First-principles data

compound  symmetry  theory  CIE 1976 lightness  a*  b* value  CIELAB chroma C*
Mg₁₄NiZn  P-6m2  r2SCAN  94  0.00  -1  1
CaAgBi  P-62m  r2SCAN+rVV10  77  -4  1  4
Ca2Ir3AuGa4  P-4m2  r2SCAN  82  0.00  6  6
Pd₆Cu₅Si  Cmmm  r2SCAN  82  1  8  8
KPtGe₂  Cmcm  r2SCAN  73  -4  9  10
Hf₂Ga₅  P4/mbm  r2SCAN  80  -1  3  3
SrMg2Au3  Cmcm  r2SCAN  85  -2  5  5
Ba₂TmReO₆  Fm-3m  r2SCAN  43  -1  -6  6
RhPd₃Cu₁₂  P4/mmm  r2SCAN  83  0.00  6  6
Y6GaAl5  Cmmm  r2SCAN  83  -1  2  2
Zr₄AuAs  P4/mcc  r2SCAN  81  -1  7  7
Pt2Cu3Zn3  Pmmm  r2SCAN  82  3  10  10
AuRuTe₄  P2/m  r2SCAN+rVV10  76  1  3  3
Y₂Al₂GeSi  Amm2  r2SCAN  77  2  -2  2
La₂Sc₂Ge₂H  I4/mmm  r2SCAN  73  1  4  4
SrPtAgGa₂  P4/nmm  r2SCAN  85  1  1  2
Ru₅Ga₆  Immm  r2SCAN  77  4  11  12
KHf₄CN₄  R-3m  r2SCAN  58  2  8  9
LaRhZnIn₃  Pmma  r2SCAN  81  -2  8  8
Cu₅Si  P4/mmm  r2SCAN  86  0.00  4  4
Ni2Sc3B2N3  I4/mmm  r2SCAN  63  -5  -2  5
Mg₂HfTa₃N₆  C2/m  r2SCAN  77  -4  16  16
Nb₆MoPt  I4/mmm  r2SCAN  84  1  4  4
MoRuB  Pnma  r2SCAN  81  -1  0.00  1
Cu₃TeS₄  Pmn2₁  r2SCAN  72  2  0.00  2
TaNbB  Cmcm  r2SCAN  76  0.00  2  2
LaPdAl₄  Pmma  r2SCAN  82  -1  -1  1
Sr₂AgO₃  Immm  r2SCAN  54  24  17  29
Ca₃Ag₂Ga₉  Immm  r2SCAN  84  0.00  1  1
Sr₄Zn₂GaSi₅  P-6m2  r2SCAN  65  3  -8  8
Ni₈AlB₂  C2/m  r2SCAN  81  0.00  6  6
ScAg₃In  Cmcm  r2SCAN  77  4  2  5